## Ce2Rh3Be in R-3m, no. 166
r2SCAN results
perceptual lightness L*: 81
a*: 0.00
colour coordinate b*: 1
colour coordinate C* (CIELAB): 1

## Pd6AuAs in C2/m, no. 12
r2SCAN results
perceptual lightness L*: 81
a*: 1
colour coordinate b*: 6
colour coordinate C* (CIELAB): 6